Calculated properties

With rev-vdW-DF2, we obtain for Ga on the B site in Mg2Ir5B2As (P4/mbm, No. 127) (sublattice concentration 1/12) (remark: doubtful: it includes the strain energy of another functional's geometry) a substitution energy of 1.7 eV. With PBEsol, we obtain for Sc on the Ca site in calcium metagermanate perovskite (Pnma, No. 62) (sublattice concentration 1/8) a substitution energy of 0.0 eV. Calculations on I on the S site (4-fold site) in Chevrel-phase Mo3S4 (sublattice concentration 1/16) with HSE06 (remark: doubtful: it includes the strain energy of another functional's geometry) yield a substitution energy of 0.9 eV. Calculations on Sb on the Pd site in B2 PdCu (sublattice concentration 1/16) with SOGGA11 yield a substitution energy of -0.6 eV. With PBEsol, we obtain for Sn on the Ga site in V6PtGa (Pm-3, No. 200) (sublattice concentration 1/4) a substitution energy of 0.7 eV. With r²SCAN, we obtain for Sb on the P site (site 1 of 8) in ordered In0.375Al0.625P (R3m, No. 160) (sublattice concentration 1/24) a substitution energy of 1.3 eV. With HSE06, we obtain for Cd substituting for Al (next to 4 Pt) in Pt2CuAl3 (P-4m2) (1 in 12) (remark: doubtful: it includes the strain energy of another functional's geometry) a substitution energy of 1.4 eV. With PET-OMAD-S (machine-learned potential), we obtain for Ga on the In site in Pd6InSb (P-6m2, No. 187) (sublattice concentration 1/6) a substitution energy of -0.1 eV. With PET-OMat-S (machine-learned potential), we obtain for Fe on the Co site in Nb3Mo3CoAl (R3, No. 146) (sublattice concentration 1/4) a substitution energy of 0.1 eV. Calculations on Mo on the Ir site (site 2 of 2) in TaIr (Pmma, No. 51) (sublattice concentration 1/12) with r²SCAN (remark: doubtful: the cell, or its vacuum, may be too small for this result) yield a substitution energy of 1.5 eV. With LDA, we obtain for Hg on the Ga site (site 5 of 6) in Ga6NP3As2 (Pm, No. 6) (sublattice concentration 1/12) (remark: doubtful: it includes the strain energy of another functional's geometry) a substitution energy of 1.2 eV. With r²SCAN, we obtain for Ni on the Al site in Al6Ge5 (R-3c, No. 167) (sublattice concentration 1/24) a substitution energy of 0.9 eV. With r²SCAN, we obtain for Ba on the K site (8-fold site) in K3ZnF6 (I4/m, No. 87) (sublattice concentration 1/9) a substitution energy of -6.1 eV. With HSE06, we obtain for S on the As site (8-fold site) in KCd4As3 (R-3m, No. 166) (sublattice concentration 1/12) (remark: doubtful: it includes the strain energy of another functional's geometry) a substitution energy of -0.1 eV. With SevenNet-l3i5 (machine-learned potential), we obtain for Se on the S site (site 1 of 2) in stannous sulfide (SnS) (P4/m, No. 83) (sublattice concentration 1/16) (remark: doubtful: it includes the strain energy of another functional's geometry) a substitution energy of 0.0 eV. Calculations on Ga on the Sn site in MgTl2SnTe4 (I-42m, No. 121) (sublattice concentration 1/4) with r2SCAN+SOC (remark: doubtful: it includes the strain energy of another functional's geometry) yield a substitution energy of 0.2 eV. With AM05, we obtain for Al on the Ge site (site 1 of 2) in Hf3Ge3N8 (C2, No. 5) (sublattice concentration 1/6) (remark: doubtful: it includes the strain energy of another functional's geometry) a substitution energy of -1.0 eV. Calculations on Mo on the vanadium site in CsVCl6 (F-43m, No. 216) (sublattice concentration 1/4) with SCAN (remark: doubtful: it includes the strain energy of another functional's geometry) yield a substitution energy of 0.9 eV. With SevenNet-0 (machine-learned potential), we obtain for Bi on the Ti site (site 2 of 2) in La4Ti3O12 (R-3, No. 148) (sublattice concentration 1/6) a substitution energy of 7.5 eV. With PBEsol, we obtain for S on the Te site in A15 Nb3Te (sublattice concentration 1/16) a substitution energy of 0.3 eV. With SevenNet-0 (machine-learned potential), we obtain for S substituting for Cl in Rb2TiCl4Br2 (I4/mmm) (1 in 16) a substitution energy of 1.9 eV. With PET-OMat-S (machine-learned potential), we obtain for In on the Sb site in Sc10Sn3Sb3 (P31m, No. 157) (sublattice concentration 1/9) a substitution energy of 1.1 eV. Calculations on Co on the Al site (next to 3 C) in Al6C3N2 (R-3m, No. 166) (sublattice concentration 1/18) with MACE-MPA-0 (machine-learned potential) yield a substitution energy of 2.1 eV.